monoclinic zirconia, germanium-nitrogen pair (Ge_Zr–N_O)
functional: HSE
remark: Ge_Zr–N_O(+5) has rearranged away from the named sites
magnetic moment (q = +5): 0 μB

GaN (gallium nitride), indium-gallium pair (In_Ga–Ga_i)
functional: HSE
remark: the host may rearrange around In_Ga–Ga_i(-1)
magnetic moment (q = -1): 0 μB

beta-silicon nitride in #176, silicon-titanium pair (Si_N–Ti_Si)
functional: HSE
remark: some electrons of Si_N–Ti_Si(-3) may be the host's own; another spin is within 0.1 eV
magnetic moment (q = -3): 0 μB

monoclinic gallium oxide, lithium-sulfur pair (Li_Ga–S_O)
functional: HSE
remark: Li_Ga–S_O(+6) may not be converged
magnetic moment (q = +6): 0 μB

HfZrO4 (HZO) in #7, scandium-yttrium pair (Sc_Hf–Y_Hf), an ordered alloy
functional: HSE
magnetic moment (q = 0): 0 μB
magnetic moment (q = -2): 0 μB

baddeleyite-type hafnium oxide, indium-lanthanum pair (In_Hf–La_Hf)
functional: HSE
remark: the host may rearrange around In_Hf–La_Hf(0)
magnetic moment (q = 0): 0 μB